Calculated properties

compound  space group  functional  remark  result
cadmium lead telluride Cd4PbTe5  R-3m  MACE-MPA-0 (machine-learned potential)  -  conventional cell volume (hexagonal axes, 30 atoms) 905.3 Å³; volume per atom 30.18 Å³
barium nickel molybdenum selenide Ba2NiMoSe6  Fm-3m  DFT (PBEsol)  -  conventional cell volume 956.1 Å³; number of formula units Z 4; volume per atom 23.90 Å³
calcium niobium oxide CaNb3O6  P6322  r2SCAN meta-GGA  -  conventional cell volume 268.6 Å³; number of formula units Z 2; volume per atom 13.43 Å³
YFeScCrN4  C2/m  r2SCAN meta-GGA  -  conventional cell volume 1049 Å³; number of formula units Z 12
Zr2HF  P-4m2  MACE-MPA-0 (machine-learned potential)  doubtful: it relaxed to a cell whose proportions differ from the given one's by over 8%  conventional cell volume 59.70 Å³; number of formula units Z 1; volume per atom 14.92 Å³
rubidium sodium lead oxide RbNa3PbO3  P21  r2SCAN meta-GGA  -  conventional cell volume 341.4 Å³; number of atoms in the cell 16
YSb7  Pm-3m  DFT (PBE)  -  conventional cell volume 245.8 Å³; number of atoms in the cell 8; volume per atom 30.72 Å³
SiC  P-6m2  DFT-LDA  -  conventional cell volume (2 atoms) 17.71 Å³
Nb-Al compound NbAl  P4/mmm  r2SCAN+SOC  -  conventional cell volume (Z = 1) 33.46 Å³
ZnCdTe2  P-4m2  r2SCAN+D3(BJ)  -  conventional cell volume 123.8 Å³; number of formula units Z 1
EuYRu4Al6  P6/mmm  DFT (PBEsol)  -  conventional cell volume (12 atoms) 204.1 Å³; volume per atom 17.01 Å³
In5BN6  Cm  DFT (PBEsol)  -  conventional cell volume (24 atoms) 327.7 Å³
Ta-Cr compound Ta3Cr  P4/mmm  r2SCAN meta-GGA  -  conventional cell volume (4 atoms) 65.63 Å³; volume per atom 16.41 Å³
AuCu  Pmmn  vdW-DF3-opt1  -  conventional cell volume 57.84 Å³; number of formula units Z 2
titanium ruthenium phosphide TiRuP  P-62m  DFT (PBEsol)  -  conventional cell volume 121.1 Å³; number of atoms in the cell 9
CuPt-ordered In2AsSb  -  AM05  -  conventional cell volume (hexagonal axes) 385.3 Å³; number of formula units Z 3